{"compound": "Ra9Hg2Se9", "space_group": "Cmcm", "method": "r2SCAN+rVV10", "modulus of rigidity (G) [GPa]": 19, "Young's modulus [GPa]": 48}
{"compound": "Sr2NiRh3Ga4", "space_group": "P-4m2", "method": "r2SCAN", "modulus of rigidity (G) [GPa]": 31.8, "Young's modulus [GPa]": 86.4, "Poisson's ratio ν": 0.36, "density ρ [g/cc]": 7.32, "bulk modulus [GPa]": 102, "universal anisotropy index A^U": 0.25}
{"compound": "MgWPd6", "space_group": "P4/mmm", "method": "r2SCAN", "modulus of rigidity (G) [GPa]": 86.2, "Young's modulus [GPa]": 223, "Poisson's ratio ν": 0.29, "density ρ [g/cc]": 11.7, "bulk modulus [GPa]": 181, "universal anisotropy index A^U": 0.39}
{"compound": "Gd2(C3H2O6)3·6H2O", "space_group": "R32", "method": "r2SCAN+rVV10", "modulus of rigidity (G) [GPa]": 17.1, "Young's modulus [GPa]": 45.2, "Poisson's ratio ν": 0.32, "density ρ [g/cc]": 2.52, "bulk modulus [GPa]": 39.6, "universal anisotropy index A^U": 2.0}